First-principles data

- CaTa₄S₈ [#194]: HSE06 theoretical band gap with spin-orbit coupling 0.00 eV
- GeP, neutral P-on-Ge antisite in a sheet, 48-atom cell: r2SCAN height between the outermost atoms 4.600 Å, mean outward shift of the defect site's first shell of neighbours -0.068 Å, largest shift of a host atom 0.110 Å
- SnV2WO8 [Cmmm]: r²SCAN+U Neel temperature 37 K, mean field temperature 73 K, Curie Weiss temperature -25 K, magnon bandwidth 19 meV, fastest magnon speed 6.5 km/s, slowest magnon speed 3.0 km/s
- Ni(111) on CaMoO4(001) (scheelite structure): r²SCAN+rVV10 with HSE06 band edges electron barrier 0.68 eV
- Ge–As–Se glass (20 at.% Ge, 30 at.% As and 50 at.% Se), electrons trapped by the film itself: HSE06 (remark: this method missed its lab check; a learned potential made the glass) standard deviation over sites of the transition level above valence band (0/-1) 0.15 eV, standard deviation over sites of the transition level above valence band (-1/-2) 0.14 eV, standard deviation over sites of the transition level above valence band (0/-2) 0.14 eV
- Ca₂MnO₃(PO₄) [#8]: r²SCAN+U shear modulus 29.9 GPa, Young's modulus 79.0 GPa, Poisson ratio 0.32, density 3.08 g/cm³, hydrostatic bulk modulus 70.9 GPa, universal anisotropy index 2.9
- MgS [R3m]: r2SCAN mean on site force constant (Mg) 113 N/m, mean on site force constant (S) 127 N/m
- I4/mmm In(001) on I4/mmm MoSi2(001): r²SCAN+rVV10 work of separation 1.67 J/m², shortest distance across 2.91 Å, contact potential -0.646 eV